Simulation summary

strontium molybdenum oxide (Sr2MoO4) (Immm, no. 71); r2SCAN+U; volume 14 Å³/atom
calcium cadmium tin oxide (CaCdSnO4) (Imma, no. 74); r2SCAN meta-GGA; formation energy -2.1 eV/atom
SbS (P-3m1); r2SCAN + spin-orbit coupling (remark: The undoped crystal's own electrons and holes change the coefficient by 10 μV/K or more up to 10²⁰ per cm³ at 300 K, up to 10²⁰ at 600 K and up to 10²⁰ at 900 K, and the second set's often at heavier doping and lower temperature too. Those values, of which some even have their sign reversed, hang on the gap, and on giving electrons and holes the same relaxation time. r2SCAN usually makes a gap too narrow. HSE06 gives these bands a gap of 0.05 eV); undoped Seebeck coefficient (300 K) -56 μV/K; undoped Seebeck coefficient (600 K) -30 μV/K; undoped Seebeck coefficient (900 K) -23 μV/K
zirconium titanium antimonide (ZrTiSb) (I4/mmm, no. 139); r2SCAN meta-GGA; net magnetic moment 0.0 μB/atom
Ni-Al compound Ni3Al5 (C2/c, no. 15); r2SCAN meta-GGA; states at the Fermi level 0.22 per eV per atom
tetragonal HgCdTe2(100) [zincblende (110)]/rhombohedral SrNiF6(10-10); r2SCAN+rVV10 with HSE06 band edges; valence offset (film less substrate) 3.11 eV; conduction offset (film less substrate) -0.29 eV
fcc Cu(100)/orthorhombic YCuS2(100) junction, coincidence cell 2; r2SCAN+rVV10; shortest distance across 2.29 Å; interface dipole 0.388 eV
hexagonal close-packed titanium; r2SCAN meta-GGA; density of states within about 0.2 eV of the Fermi level 0.938 states/eV per atom; mean Fermi velocity 2.910 10⁵ m/s
La-Au-Zn compound La3AuZn (Cmcm, no. 63); r2SCAN meta-GGA; formation energy -0.5 eV/atom
ZrSeS (P2/m, no. 10); DFT-LDA; volume 22 Å³/atom
AgBO2 (C2/c); r2SCAN+rVV10 shifted to the HSE06 gap; onset of direct absorption at 1 per μm 4.08 eV; calculated onset above band gap 0.89 eV; onset of direct absorption at 10 per μm 4.78 eV; direct absorption at 589 nm 0.00 per μm; efficiency of an ideal solar cell 0.5 μm thick by direct absorption 0.7 %
Mn2FeGeN (P4/mmm, no. 123); r2SCAN meta-GGA; plasma frequency 3.76 eV; rms Fermi velocity 4.46 ×10⁵ m/s; resistivity times mean free path 16.7 ×10⁻¹⁶ Ω m²; lowest plasma frequency 3.72 eV; highest plasma frequency 3.78 eV; resistivity times mean free path along best axis 16.5 ×10⁻¹⁶ Ω m²
Fe-Pd compound FePd2 (I4/mmm, no. 139); r2SCAN meta-GGA; nearest neighbours (Fe–Pd) 2.59 Å
WCoNi2 (I-4m2); r2SCAN meta-GGA; unscreened plasma energy of free electrons 4.01 eV; least unscreened plasma energy over polarisations 3.41 eV; lowest plasmon 15.69 eV; sunlight absorbed by an opaque piece 40 %; daylight through a 10 nm film 11 %; width of hyperbolic range 0.00 eV
bismuth tellurochloride (BiTeCl) (P63mc, no. 186); r2SCAN+rVV10 shifted to the HSE06 gap; refractive index at long wavelengths 2.99; electronic permittivity 8.93; refractive index at 589 nm 3.50; birefringence at long wavelengths 0.316; birefringence at 589 nm 0.526; onset of direct absorption at 1 per μm 2.13 eV
Nb-Pd-Cu compound NbPdCu2 (Pmmn, no. 59); r2SCAN meta-GGA; formation energy -0.1 eV/atom
Ba2LaAg2TaO8 (P4/mmm, no. 123); r2SCAN meta-GGA (remark: metallic, and in good metals electrons carry most of the heat); bulk over shear modulus 2.16; longitudinal sound speed 5.11 km/s; transverse sound speed 2.73 km/s; mean sound speed 3.05 km/s; Debye temperature 370 K; minimum lattice thermal conductivity 0.98 W/(m K)
Sr5CaNi3Si9 (Amm2); r2SCAN meta-GGA; volume 22 Å³/atom
pyrite-type PtAs2(100)/orthorhombic FeSe2(101) junction; r2SCAN+rVV10; work of separation 1.70 J/m²; shortest distance across 2.38 Å; interface dipole 0.496 eV
stannite Cu2HgGeS4 (I-42m, no. 121); r2SCAN meta-GGA; specific heat at 300 K 0.350 J/(g K)
phenanthrene (C14H10); HSE06+D3(BJ); calculated band gap 3.6 eV
TiRuTeO7 (Pmn21); r2SCAN+rVV10; volume 13 Å³/atom
Li-Pd compound Li5Pd (P-62m, no. 189); SCAN+rVV10; volume 16 Å³/atom
Ca2CuSn2 (C2/m); r2SCAN meta-GGA; shear modulus 34.1 GPa; Young's modulus 84.0 GPa; Poisson ratio 0.23; density 5.00 g/cm³; hydrostatic bulk modulus 51.6 GPa; universal anisotropy index 0.08
Mg3GeO (Pm-3m); AM05; calculated band gap 0.0 eV
Fr3MnH5 (I4/mcm); HSE06 hybrid DFT; calculated least direct gap 3.02 eV; calculated band gap with spin-orbit coupling 3.01 eV
Fe-Co-Pt compound Fe3CoPt2 (P2/m, no. 10); r2SCAN meta-GGA; net magnetic moment 1.9 μB/atom
Mg-Fe-Rh compound MgFeRh14 (P4/mmm, no. 123); r2SCAN meta-GGA; states at the Fermi level per eV per atom of its element (Fe 3d) 0.49; states at the Fermi level per eV per atom of its element (Rh 4d) 1.09
Ba-Rh-Zn compound BaRh2Zn3 (P6/mmm, no. 191); r2SCAN meta-GGA; mean Bader basin volume (Ba) 25.1 Å³; mean Bader basin volume (Rh) 20.5 Å³; mean Bader basin volume (Zn) 15.7 Å³
YRuIrP2 (I-4m2); r2SCAN meta-GGA; field gradient Vzz (Y) -2.72 ×10²¹ V/m²; field gradient's asymmetry (Y) 0.00; field gradient's asymmetry (Ru) 0.00
PbZn4Se5 (I-4m2); DFT (PBEsol); formation energy -0.5 eV/atom
lanthanum germanide (La5Ge6) (Cmmm, no. 65); r2SCAN meta-GGA; bulk modulus 68 GPa